Formula & Symmetry & System & experiment & Theory & Remark & Result \\
\hline
monoclinic Bi$_{2}$Se$_{3}$ & C2/m & - & - & r²SCAN+rVV10 & - & stiffness coefficient c$_{44}$ 32.1 GPa; stiffness coefficient c$_{55}$ 11.7 GPa; stiffness coefficient c$_{66}$ 0.3 GPa; stiffness coefficient c$_{15}$ -7.8 GPa; stiffness coefficient c$_{25}$ 4.7 GPa; stiffness coefficient c$_{35}$ -4.1 GPa \\
Pm-3m PdCu3(100) on I4/mcm Ba3SiO5(001) & - & - & - & r²SCAN+rVV10 & - & shortest interfacial contact distance 1.89 Å; interfacial dipole energy 3.71 eV \\
rhombohedral Cs$_{4}$LaAc$_{3}$S$_{8}$ & R$\bar{3}$m & - & - & r²SCAN+rVV10 & - & effective mass of electrons in the (001) plane 0.56 m0; electron m* (∥ c) 0.61 m0 \\
TiO$_{2}$(100) [P4$_{2}$/mnm] with a TaO$_{2}$(110) overlayer & - & - & - & r²SCAN+rVV10 & - & shortest interfacial contact distance 1.91 Å \\
tetragonal RhPt$_{5}$ & P4/mmm & (001)-plane biaxial strain: +4.5% & - & PBEsol & - & V/N 15.2 Å^3/atom \\
triclinic Ba$_{2}$Zn$_{2}$B$_{6}$O$_{13}$ & P$\bar{1}$ & - & - & r²SCAN & - & maximum polar-mode LO frequency ω$_{LO}$ 1508 cm^-1 \\
monoclinic Rb$_{2}$HOBr & P2$_{1}$/m & (010)-oriented surface, 8.8 Å thick layer & - & PBEsol & - & calculated direct gap E$_{g}$,dir 3.138 eV \\
monoclinic MgCd$_{2}$NpO$_{6}$ & P2$_{1}$/c & - & - & HSE06 & - & calculated electronic band gap 3.62 eV \\
HfZr2As2 & P4/mbm & - & - & r²SCAN & - & Bader partial charge averaged over Hf sites 0.83 e; Bader partial charge averaged over Zr sites 1.28 e; Bader partial charge averaged over As sites -1.69 e \\
trigonal NiIr$_{2}$F$_{9}$ & P321 & - & - & r²SCAN+U & - & Ni magnetic moment 1.75 μB; Ir magnetic moment -0.25 μB \\
orthorhombic NpO$_{2}$(IO$_{3}$) & Pna2$_{1}$ & - & - & r²SCAN and HSE06 & - & high-frequency dielectric constant 3.53; lattice contribution to the static dielectric constant 4.64; n 1.88; birefringence Δn 0.101; sub-bandgap reflectance 0.093; α$_{el}$ 12.8 Å³ per formula unit \\
MgB4O7 & Cmcm & (210) surface, ending in BO (out of B3O6) over BO, B2O5 (out of B3O6) and Mg & - & r²SCAN & - & perpendicular relaxation of the outermost boron atoms away from the slab's central plane -0.27 Å; perpendicular relaxation of the outermost oxygen atoms away from the slab's central plane 0.02 Å \\
monoclinic Ca$_{2}$LaTaO$_{6}$ & Pc & - & - & r²SCAN & - & frequency ω of the strongest infrared-active mode 332 cm^-1; integrated IR intensity (strongest peak) 1047 km/mol; total infrared intensity 10119 km/mol; maximum polar-mode LO frequency ω$_{LO}$ 755 cm^-1 \\
rhombohedral Rb$_{3}$Pu$_{3}$NbS$_{8}$ & R$\bar{3}$m & - & - & r²SCAN+rVV10 & - & magnetization M 1.07 μ_B/atom \\
tetragonal EuAu$_{2}$Si$_{2}$ & I4/mmm & - & - & r²SCAN & - & lightness in the CIE L*a*b* color space 73; a* coordinate in CIELAB color space 0.00; CIE 1976 b* coordinate -3; chroma in the CIE L*a*b* colour space 3 \\
monoclinic RhSbAs & P2$_{1}$/c & As-site vacancy (VAs) & - & HSE06 & - & charge-state transition level (0/−) referenced to the VBM 0.00 eV; charge-state transition level (0/−) under the CBM 0.59 eV \\
orthorhombic Ti$_{3}$NiIr$_{2}$GaAl$_{2}$ & Amm2 & - & - & r²SCAN & - & Ti 3d projected DOS at the Fermi level (states/eV per Ti atom) 0.26; Ni 3d projected DOS at the Fermi level (states/eV per Ni atom) 0.22; Ir 5d projected DOS at the Fermi level (states/eV per Ir atom) 0.064; Ga 4s projected DOS at the Fermi level (states/eV per Ga atom) 0.006; Ga 4p projected DOS at the Fermi level (states/eV per Ga atom) 0.10; Al 3p projected DOS at the Fermi level (states/eV per Al atom) 0.11 \\
tetragonal MgZn$_{4}$O$_{5}$ & I$\bar{4}$ & - & Zn0.8Mg0.2O (alloy, wurtzite, P63mc): optical gap 3.75 eV (film, 300 K, nominal composition, Mg fraction 0.1725 by EDX, Tauc plot of absorption) & HSE06 & - & calculated electronic band gap 2.93 eV \\
orthorhombic PbSi$_{4}$C & Imm2 & uniaxial strain ∥ [010]: -2.4% & - & HISS & - & V/N 18.6 Å^3/atom \\
amorphous Al-Hf-O-N (cation ratio Al:Hf = 70:30, N/(N+O) = 0.32) & - & - & - & r²SCAN+rVV10 & a learned potential made the glass; this method failed its lab check; its conductivities tend to be low & 100 K thermal conductivity by the Allen-Feldman (AF) method 0.377 W m-1 K-1; 150 K thermal conductivity by the Allen-Feldman (AF) method 0.584 W m-1 K-1; 200 K thermal conductivity by the Allen-Feldman (AF) method 0.752 W m-1 K-1; 250 K thermal conductivity by the Allen-Feldman (AF) method 0.879 W m-1 K-1; 400 K thermal conductivity by the Allen-Feldman (AF) method 1.10 W m-1 K-1; 500 K thermal conductivity by the Allen-Feldman (AF) method 1.17 W m-1 K-1 \\
tetragonal Sc$_{4}$TiN$_{5}$ & I4/mmm & - & - & r²SCAN+DMFT at 600 K, paramagnetic & - & effective mass enhancement from dynamical mean-field theory 1.09; DMFT electronic specific heat coefficient per formula unit 3.7 mJ/(mol K²); equal-time local moment from DMFT 1.341 μB; DMFT persistent local moment 0.07 μB; PM-state E$_{gap}$ (DMFT) 0.0 eV \\
Nb$_{3}$Te$_{4}$(10$\bar{1}$0)/PrAlO$_{3}$(11$\bar{2}$0) interface, fit 2 & - & - & - & r²SCAN+rVV10 with HSE06 band edges & this method failed a lab check: a barrier's change between two metals on one substrate; 4f levels left out & Schottky barrier height for electrons 1.31 eV; Schottky barrier height for holes 4.13 eV \\
triclinic BaLaZnRuO$_{6}$ & P1 & - & - & r²SCAN & - & zinc 3d occupation number per atom 9.9; centre of gravity of the occupied Zn 3d states with respect to the top of the valence band -5.01 eV; ruthenium 4d occupation number per atom 5.6; centre of gravity of the occupied Ru 4d states with respect to the top of the valence band -4.03 eV; oxygen 2p occupation number per atom 5.0; centre of gravity of the occupied O 2p states with respect to the top of the valence band -2.67 eV \\
trigonal GaBP$_{2}$ & P3m1 & (11$\bar{2}$0)-plane biaxial strain: +1.6% & - & M08-HX & - & calculated electronic band gap 2.93 eV \\
tetragonal LaRuSi$_{3}$ & I4mm & - & - & r²SCAN & - & C$_{abs}$/V of a small sphere in water (400–700 nm) 14 μm²/μm³; C$_{abs}$/V of a small sphere in water (700–1350 nm) 4.6 μm²/μm³ \\
orthorhombic Ga$_{3}$P$_{2}$As & Pmm2 & - & - & PBEsol & - & lowest optical phonon frequency at Γ (imaginary shown as negative) 62.73 cm^-1; mean phonon thermal conductivity κ$_{ph}$ at a temperature of 300 K 35.25 W m-1 K-1; average lattice thermal conductivity of the isotopically pure crystal at 300 K 36.10 W m-1 K-1 \\
monoclinic Sc$_{4}$IrSb & P2$_{1}$/m & - & - & r²SCAN & - & g(E$_{F}$) 0.78 per eV per atom \\
SnSe$_{1-x}$Te$_{x}$ (x = 0.9) & Pnma & random mixed crystal & - & r²SCAN+rVV10 & - & average Sn–Se nearest-neighbor distance 2.78 Å; average Sn–Te nearest-neighbor distance 2.97 Å \\
rhombohedral MoAl$_{5}$ & R$\bar{3}$c & - & - & PBEsol & - & formation energy per atom -0.24 eV per atom \\
tetragonal Ca$_{2}$CrNi$_{3}$P$_{4}$ & P$\bar{4}$m2 & - & - & r²SCAN & - & formation energy per atom -0.86 eV per atom \\
cubic Ca$_{3}$Al$_{2}$Ge$_{3}$O$_{12}$ & Ia$\bar{3}$d & (100)-oriented surface & - & r²SCAN & may be polar & E$_{surf}$ 1.58 J/m^2 \\
trirutile ZnSb$_{2}$O$_{6}$ & - & Si on the Sb site (SiSb) & - & r²SCAN with HSE06 band edges & - & number of unpaired electrons in the 0 charge state 1; number of unpaired electrons in the -1 charge state 0.00 \\